Q: What does DFT (PBE) give for Al₃Ga₂P₄As (R3m)?
A: The cell volume V (hexagonal axes) is 641.7 Å³ and the number of formula units Z is 3.

Q: What does DFT (PBE) give for ordered W₀.₅Mo₀.₅C (P3̄m1)?
A: The cell volume V is 42.33 Å³ and the number of atoms in the cell is 4.

Task: estimate the r2SCAN+rVV10 result for Li₃B₂ (R3̄m).
Answer: cell volume V (hexagonal axes) 199.8 Å³, number of atoms in the cell 15 and volume per atom 13.32 Å³

Q: What does HSE06 hybrid DFT give for ordered Sr₀.₅Ca₁.₅Ge (Pmc2₁)?
A: The cell volume V is 355.8 Å³ and the number of atoms in the cell is 12.